Computed values

Q: What does B3PW91 give for CsRbH4As2 (Pm)?
A: The calculated band gap is 2.80 eV.

Task: estimate the r2SCAN result for Hf substituting for Zr in ZrIr2In (P4/mmm) (1 in 8).
Answer: substitution energy -0.11 eV

Task: estimate the r2SCAN result for orthorhombic Ca₃Sn₄ (No. 71).
Answer: states at the Fermi level per eV per atom of its element (Ca 3d) 0.30, states at the Fermi level per eV per atom of its element (Sn 5s) 0.063 and states at the Fermi level per eV per atom of its element (Sn 5p) 0.34

Task: estimate the r2SCAN with HSE06 band edges result for a vacant sulfur site (Va_S) in orthorhombic Cu₂SiS₃ (No. 36) (8b lattice site, (x, y, z) = (0.16, 0.18, 0.38), growth limit where this defect forms most easily) (remark: further charges may be stable).
Answer: formation energy with Fermi level in mid gap 1.69 eV

Task: estimate the TASK result for monoclinic ordered Ba₀.₆Sr₀.₄TiO₃ (No. 12) (single point on the r2SCAN geometry).
Answer: calculated band gap 2.58 eV
As measured, Ba0.6Sr0.4TiO3 (alloy, Pm-3m) has an optical gap of 3.1 eV (ceramic, UV-vis absorption).

Q: What does PBEsol give for monoclinic Cs₂RbTlPd₂S₄ (No. 8) (under +1.12% shear between [001] and [010])?
A: The lowest optical phonon at the zone centre (negative if imaginary) is 32.94 cm⁻¹.

Q: What does r2SCAN give for monoclinic Pd₃Pt₇ (No. 12)?
A: The nearest neighbours (Pd–Pd) is 2.76 Å, the nearest neighbours (Pd–Pt) is 2.76 Å and the nearest neighbours (Pt–Pt) is 2.77 Å.

Q: What does r2SCAN with HSE06 band edges give for a vacant germanium site (Va_Ge) in wurtzite-stannite Cu₂HgGeS₄ (at the chemical potential limit most favorable to the defect) (remark: further charges may be stable)?
A: The formation energy with Fermi level at valence band top (charge +2) is 2.42 eV, the formation energy with Fermi level at valence band top (charge +1) is 3.02 eV, the formation energy with Fermi level at valence band top (charge 0) is 3.12 eV, the formation energy with Fermi level at valence band top (charge -1) is 4.08 eV, the formation energy with Fermi level at valence band top (charge -2) is 4.95 eV and the formation energy with Fermi level at valence band top (charge -4) is 7.42 eV.